DFT results

1. BeGdKSe<sub>3</sub> in Cmcm: r²SCAN+rVV10 energy above the convex hull 62 meV atom⁻¹, cohesive energy 4.47 eV/atom, D<sub>calc</sub> 4.68 g/cm³
2. melilite-type O<sub>7</sub>Si<sub>2</sub>Sr<sub>2</sub>Zn: DFT-r2SCAN rms displacement of O along c at 298 K 0.086 Å, rms displacement of O perpendicular to c at 298 K 0.098 Å